crystal  symmetry  method  atomic volume [Å³ per atom]
Mn4CoIr7Al4  P-43m  GGA-PBEsol  13.2